| Formula | Method | Remark | Result |
|---|---|---|---|
| P4/nmm LaOBr(001) on Pm-3m BaSnO3(100) | r2SCAN+rVV10 | - | interface separation energy 0.453 J m-2; minimum distance across the interface d_min 2.90 Å; interface dipole potential -1.10 eV |
| Sn(100)/Ti5Si3(10−10) | r2SCAN+rVV10 | - | work of interfacial separation per unit area 1.93 J m-2; work of adhesion Wad (at most 2γ_metal) 1.19 J m-2; Young contact angle θY 0 °; interlayer distance at the interface 2.09 Å |
| P-3m1 La2O3(01-11) on P-3m1 Ge2As2Te5(0001), fit 2 | r2SCAN+rVV10 | - | interface separation energy 0.416 J m-2; minimum distance across the interface d_min 2.93 Å; interface dipole potential -0.616 eV |
| monoclinic CaTiSiO5(100) covered by cubic GeTe(111) | r2SCAN+rVV10 | - | interface separation energy 0.505 J m-2; minimum distance across the interface d_min 1.95 Å; interface dipole potential 0.419 eV |
| β-In2S3(001) covered by CsCl-type PrCd(100) | r2SCAN+rVV10 | this method failed a lab check: work of separation | interface separation energy 2.40 J m-2 |
| rhombohedral AlF3(11-20) covered by CrB-type NiB(110) | r2SCAN+rVV10 | this method failed a lab check: work of separation | interface separation energy 0.453 J m-2 |
| cubic CaS(100) covered by rhombohedral TlBiS2(01-12) | r2SCAN+rVV10 | - | interface separation energy 0.628 J m-2; minimum distance across the interface d_min 2.76 Å; interface dipole potential 1.07 eV |
| F-43m BAs(110) on P4/nmm PbClF(001) | r2SCAN+rVV10 | - | interface separation energy 0.170 J m-2; minimum distance across the interface d_min 1.99 Å; interface dipole potential 0.685 eV |